Simulation summary

Formula & Symmetry & Theory & Remark & Undoped Seebeck coefficient along the best-conducting direction at 300 K [uV/K] & Undoped Seebeck coefficient along the best-conducting direction at 600 K [uV/K] & Undoped Seebeck coefficient along the best-conducting direction at 900 K [uV/K] & Intrinsic Seebeck coefficient along the second most conductive axis at 300 K [uV/K] & Intrinsic Seebeck coefficient along the second most conductive axis at 600 K [uV/K] & Intrinsic Seebeck coefficient along the second most conductive axis at 900 K [uV/K] \\
\hline
CuHgInTe₃ & Cm, No. 8 & r²SCAN+SOC & The undoped crystal's own electrons and holes change the coefficient by 10 μV/K or more up to 10¹⁹ per cm³ at 300 K, up to 10¹⁹ at 600 K and up to 10²⁰ at 900 K, and the second set's often at heavier doping and lower temperature too. Those values, of which some even have their sign reversed, hang on the gap, and on giving electrons and holes the same relaxation time. r2SCAN usually makes a gap too narrow. HSE06 gives these bands a gap of 0.34 eV & -85 & -74 & -86 & -38 & -27 & -41 \\